compound; space group; theory; result
CsZnCrCl6; P312; r2SCAN+U+rVV10; "magnitude of the Zn quadrupole coupling constant 1.24 MHz; maximum zinc nuclear quadrupole resonance (NQR) frequency 0.372 MHz; EFG V_zz (Cr) 0.189 ×10²¹ V/m²; η_Q(Cr) 0.03; magnitude of the Cr quadrupole coupling constant 0.685 MHz; maximum chromium nuclear quadrupole resonance (NQR) frequency 0.343 MHz"
monoclinic Bi2NiPdO6; No. 14; r2SCAN+U; "magnitude of the Ni quadrupole coupling constant 5.13 MHz; maximum nickel nuclear quadrupole resonance (NQR) frequency 2.83 MHz"
monoclinic RbScCr2O8; No. 12; DFT-r2SCAN; "magnitude of the Sc quadrupole coupling constant 3.45 MHz; maximum scandium nuclear quadrupole resonance (NQR) frequency 0.739 MHz; EFG V_zz (Cr) -0.66 ×10²¹ V/m²; η_Q(Cr) 0.61; magnitude of the Cr quadrupole coupling constant 2.40 MHz; maximum chromium nuclear quadrupole resonance (NQR) frequency 1.27 MHz"
CuMgF4; I4/mcm; r2SCAN+U; "magnitude of the Mg quadrupole coupling constant 2.55 MHz; maximum magnesium nuclear quadrupole resonance (NQR) frequency 0.764 MHz; EFG V_zz (F) 6.51 ×10²¹ V/m²; η_Q(F) 0.77"
Ca2IrZn3; P63/mmc; DFT-r2SCAN; "magnitude of the Zn quadrupole coupling constant 13.9 MHz; maximum zinc nuclear quadrupole resonance (NQR) frequency 3.71 MHz"
CsCuBrCl; Cmcm; r2SCAN+rVV10; "magnitude of the Cu quadrupole coupling constant 5.25 MHz; maximum copper nuclear quadrupole resonance (NQR) frequency 2.62 MHz; EFG V_zz (Br) 18.3 ×10²¹ V/m²; η_Q(Br) 0.54; magnitude of the Br quadrupole coupling constant 137 MHz; maximum bromine nuclear quadrupole resonance (NQR) frequency 71.7 MHz"
tetragonal In2GaF5; No. 123; DFT-r2SCAN; "magnitude of the Ga quadrupole coupling constant 32.3 MHz; maximum gallium nuclear quadrupole resonance (NQR) frequency 16.2 MHz"
orthorhombic Cs2RbInSb2; No. 72; r2SCAN+rVV10; "magnitude of the Rb quadrupole coupling constant 20.2 MHz; maximum rubidium nuclear quadrupole resonance (NQR) frequency 10.6 MHz; EFG V_zz (In) -0.38 ×10²¹ V/m²; η_Q(In) 0.05; magnitude of the In quadrupole coupling constant 7.03 MHz; maximum indium nuclear quadrupole resonance (NQR) frequency 1.17 MHz"
K5SrTaP4; Cc; r2SCAN+rVV10; "magnitude of the Ta quadrupole coupling constant 284 MHz; maximum tantalum nuclear quadrupole resonance (NQR) frequency 57.3 MHz"
tetragonal CsNaAu; No. 139; DFT-r2SCAN; "magnitude of the Na quadrupole coupling constant 3.71 MHz; maximum sodium nuclear quadrupole resonance (NQR) frequency 1.86 MHz"
orthorhombic NiCu3Al2; No. 65; DFT-r2SCAN; "magnitude of the Al quadrupole coupling constant 1.40 MHz; maximum aluminum nuclear quadrupole resonance (NQR) frequency 0.416 MHz"
orthorhombic BaAuScSe2S; No. 63; DFT-r2SCAN; "magnitude of the Sc quadrupole coupling constant 8.83 MHz; maximum scandium nuclear quadrupole resonance (NQR) frequency 1.89 MHz; EFG V_zz (Se) 15.2 ×10²¹ V/m²; η_Q(Se) 0.26; EFG V_zz (S) -3.82 ×10²¹ V/m²; η_Q(S) 0.74"
tetragonal BiOSe; No. 139; DFT-r2SCAN; "magnitude of the O quadrupole coupling constant 0.450 MHz; maximum oxygen nuclear quadrupole resonance (NQR) frequency 0.135 MHz; EFG V_zz (Se) 54.0 ×10²¹ V/m²; η_Q(Se) 0.00"
tetragonal SrCa2AlO; No. 123; DFT-r2SCAN; "magnitude of the Ca quadrupole coupling constant 4.04 MHz; maximum calcium nuclear quadrupole resonance (NQR) frequency 0.862 MHz; EFG V_zz (Al) -1.35 ×10²¹ V/m²; η_Q(Al) 0.00; magnitude of the Al quadrupole coupling constant 4.80 MHz; maximum aluminum nuclear quadrupole resonance (NQR) frequency 1.44 MHz"
tetragonal NbCr2Ni9; No. 123; DFT-r2SCAN; "magnitude of the Cr quadrupole coupling constant 1.65 MHz; maximum chromium nuclear quadrupole resonance (NQR) frequency 0.823 MHz"
tetragonal CaCo2GeP; No. 107; DFT-r2SCAN; "magnitude of the Co quadrupole coupling constant 24.1 MHz; maximum cobalt nuclear quadrupole resonance (NQR) frequency 5.05 MHz; EFG V_zz (Ge) 9.10 ×10²¹ V/m²; η_Q(Ge) 0.12; magnitude of the Ge quadrupole coupling constant 43.1 MHz; maximum germanium nuclear quadrupole resonance (NQR) frequency 7.18 MHz"